Computed values

Au5Sn with antimony occupying 2 out of 4 tin sites was studied in r2SCAN, where its volume change relative to the constituent elements equals -5.16 %, its heat of formation equals 0.0243 eV/atom and its energy above competing phases equals 0.0638 eV/atom.
Ni2In with zinc occupying 1 out of 8 indium sites was studied in r2SCAN (remark: it fails the test of stability), where its volume change relative to the constituent elements equals -10.79 %, its heat of formation equals -0.0481 eV/atom and its energy above competing phases equals 0.1028 eV/atom.
Within r2SCAN, stoichiometric Pd5Ga3 is found to have a volume change relative to the constituent elements of -11.9 %, a heat of formation of -496.8 kJ/mol, an energy above competing phases of 10.4 kJ/mol, a Young's modulus of 119 GPa, a bulk modulus (K) of 162 GPa and a modulus of rigidity of 43 GPa.
Within r2SCAN, CuSn with 4 of 10 Cu atoms replaced by Ni and 4 of 10 Sn atoms by Sb is found to have a volume change relative to the constituent elements of -10.28 %, a heat of formation of -0.1391 eV/atom and an energy above competing phases of -0.0054 eV/atom.
AuSn with copper occupying 1 out of 10 gold sites was studied in r2SCAN, where its volume change relative to the constituent elements equals 1.47 %, its heat of formation equals -0.177 eV/atom and its energy above competing phases equals 0.0024 eV/atom.
Within r2SCAN, Ni2In is found to have a volume change relative to the constituent elements of -13.8 %, a heat of formation of -2.994 kJ/mol, an energy above competing phases of 39 kJ/mol, a Young's modulus of 90.1 GPa, a bulk modulus (K) of 155 GPa and a modulus of rigidity of 32 GPa.
Cu3Sn with 6 of 30 Cu atoms replaced by Pt and 2 of 10 Sn atoms by Zn was studied in r2SCAN (remark: it fails the test of stability), where its volume change relative to the constituent elements equals -7.85 %, its heat of formation equals -0.141 eV/atom and its energy above competing phases equals 0.084 eV/atom.
Within r2SCAN, PtSn with 3 of 10 Pt atoms replaced by Zn and 5 of 10 Sn atoms by In (remark: it fails the test of stability) is found to have a volume change relative to the constituent elements of -2.00 %, a heat of formation of -0.4977 eV/atom and an energy above competing phases of 0.0694 eV/atom.
Within r2SCAN, Cu9Al4 with zinc occupying 14 out of 36 copper sites is found to have a volume change relative to the constituent elements of -3.58 %, a heat of formation of -0.1455 eV/atom and an energy above competing phases of 0.0385 eV/atom.
Ag3Sn with 5 of 18 Ag atoms replaced by Zn and 1 of 6 Sn atoms by Al was studied in r2SCAN, where its volume change relative to the constituent elements equals -3.45 %, its heat of formation equals 0.0290 eV/atom and its energy above competing phases equals 0.050 eV/atom.
AgAl with gallium occupying 2 out of 10 aluminum sites was studied in r2SCAN, where its volume change relative to the constituent elements equals -1.87 %, its heat of formation equals -0.0109 eV/atom and its energy above competing phases equals 0.0099 eV/atom.
CuSn with antimony occupying 1 out of 10 tin sites was studied in r2SCAN, where its volume change relative to the constituent elements equals -5.27 %, its heat of formation equals -0.0438 eV/atom and its energy above competing phases equals 0.0028 eV/atom.
AgIn with zinc occupying 5 out of 10 silver sites was studied in r2SCAN (remark: it fails the test of stability), where its volume change relative to the constituent elements equals 0.767 %, its heat of formation equals 0.0444 eV/atom and its energy above competing phases equals 0.077 eV/atom.
Within r2SCAN, Co3Sn2 with gold occupying 4 out of 12 cobalt sites (remark: it fails the test of stability) is found to have a volume change relative to the constituent elements of -8.74 %, a heat of formation of 0.0110 eV/atom and an energy above competing phases of 0.11 eV/atom.
Within r2SCAN, stoichiometric Co3Sn2 is found to have a volume change relative to the constituent elements of -12.1 %, a heat of formation of 13.95 kJ/mol, an energy above competing phases of 18.5 kJ/mol, a Young's modulus of 132 GPa, a bulk modulus (K) of 124 GPa and a modulus of rigidity of 50 GPa.
Within r2SCAN, stoichiometric Cu11Sb3 is found to have a volume change relative to the constituent elements of -11.3 %, a heat of formation of 114.8 kJ/mol and an energy above competing phases of 115 kJ/mol.
Within r2SCAN, stoichiometric Pd3In is found to have a volume change relative to the constituent elements of -10.1 %, a heat of formation of -197.6 kJ/mol and an energy above competing phases of -30.8 kJ/mol.
Pd2In with zinc occupying 2 out of 8 indium sites was studied in r2SCAN, where its volume change relative to the constituent elements equals -9.80 %, its heat of formation equals -0.547 eV/atom and its energy above competing phases equals 0.012 eV/atom.
Within r2SCAN, NiSn with cobalt occupying 2 out of 10 nickel sites is found to have a volume change relative to the constituent elements of -10.5 %, a heat of formation of -0.207 eV/atom and an energy above competing phases of 0.019 eV/atom.
Within r2SCAN, Ag9In4 with Cu on 14 of 36 Ag sites and Ga on 3 of 16 In sites is found to have a volume change relative to the constituent elements of -7.76 %, a heat of formation of -0.0379 eV/atom and an energy above competing phases of 0.026 eV/atom.
Cu9Al4 with gallium occupying 5 out of 16 aluminum sites was studied in r2SCAN, where its volume change relative to the constituent elements equals -5.75 %, its heat of formation equals -0.195 eV/atom and its energy above competing phases equals 0.00022 eV/atom.
Cu6Sn5 with 2 of 12 Cu atoms replaced by Ag and 2 of 10 Sn atoms by In was studied in r2SCAN, where its volume change relative to the constituent elements equals -4.99 %, its heat of formation equals -0.0342 eV/atom and its energy above competing phases equals 0.017 eV/atom.
AgIn with nickel occupying 4 out of 10 silver sites was studied in r2SCAN (remark: it fails the test of stability), where its volume change relative to the constituent elements equals -6.32 %, its heat of formation equals -0.0405 eV/atom and its energy above competing phases equals 0.0994 eV/atom.
Cu5Sn4 with 7 of 15 Cu atoms replaced by Au and 6 of 12 Sn atoms by Zn was studied in r2SCAN, where its volume change relative to the constituent elements equals 1.44 %, its heat of formation equals -0.110 eV/atom and its energy above competing phases equals 0.032 eV/atom.
Within r2SCAN, AuGa2 with nickel occupying 1 out of 7 gold sites is found to have a volume change relative to the constituent elements of -0.298 %, a heat of formation of -0.241 eV/atom and an energy above competing phases of 0.0021 eV/atom.
Ni3Sn2 was studied in r2SCAN, where its volume change relative to the constituent elements equals -14.3 %, its heat of formation equals -128.0 kJ/mol and its energy above competing phases equals -18.5 kJ/mol.
Within r2SCAN, Au5Sn with 6 of 20 Au atoms replaced by Pt and 1 of 4 Sn atoms by Zn (remark: it fails the test of stability) is found to have a volume change relative to the constituent elements of -3.43 %, a heat of formation of -0.1005 eV/atom and an energy above competing phases of 0.1345 eV/atom.
Within r2SCAN, Au10In3 with lead occupying 3 out of 6 indium sites (remark: it fails the test of stability) is found to have a volume change relative to the constituent elements of -1.53 %, a heat of formation of -0.0661 eV/atom and an energy above competing phases of 0.021 eV/atom.
Ni5Al3 with 5 of 15 Ni atoms replaced by Fe and 4 of 9 Al atoms by In was studied in r2SCAN (remark: it fails the test of stability), where its volume change relative to the constituent elements equals -11.2 %, its heat of formation equals -0.193 eV/atom and its energy above competing phases equals 0.18 eV/atom.
Within r2SCAN, Cu11Sb3 with nickel occupying 4 out of 22 copper sites is found to have a volume change relative to the constituent elements of -13.4 %, a heat of formation of 0.0414 eV/atom and an energy above competing phases of 0.12 eV/atom.
stoichiometric Pt2Al3 was studied in r2SCAN, where its volume change relative to the constituent elements equals 1.74 %, its heat of formation equals -522.5 kJ/mol, its energy above competing phases equals -28.70 kJ/mol, its Young's modulus equals 221.200 GPa, its bulk modulus (K) equals 168.7 GPa and its modulus of rigidity equals 86.3 GPa.
stoichiometric NiGa5 was studied in r2SCAN, where its volume change relative to the constituent elements equals -11.26 %, its heat of formation equals -88.50 kJ/mol and its energy above competing phases equals 14.52 kJ/mol.